When SnTiS2Se2 (space group C2/m) (+1.6% isotropic strain within the (100) plane) is calculated with r²SCAN+rVV10, the longest distance from Ti to its first shell of neighbours is 2.578 Å and the strain normal to the (100) plane is -1.962 %.